1. trigonal Ag2 In1 O4 Sc1 (space group P$\bar{3}$m1, trigonal), electrons: r2SCAN+SOC 900 K Seebeck coefficient when doped to 1e+18 carriers per cubic centimeter -517 μV K⁻¹, 900 K Seebeck coefficient when doped to 1e+19 carriers per cubic centimeter -325 μV K⁻¹, 900 K Seebeck coefficient when doped to 1e+20 carriers per cubic centimeter -145 μV K⁻¹
2. CaSc2S4 (space group Pnma), (100) surface, ending in Ca over S, from the bulk band edges: r2SCAN meta-GGA surface electron affinity χ 3.47 eV
3. tetragonal Ag2 La1 Mg2 (space group I4/mmm, tetragonal): r2SCAN meta-GGA lightness in the CIE L*a*b* color space 84, a* 4, b* 5, CIE 1976 a,b chroma 6
4. Ni3GeS (space group Pmc21): r2SCAN meta-GGA absolute value of eQV_zz/h at the sulfur nucleus 2.03 MHz, highest S NQR frequency 1.12 MHz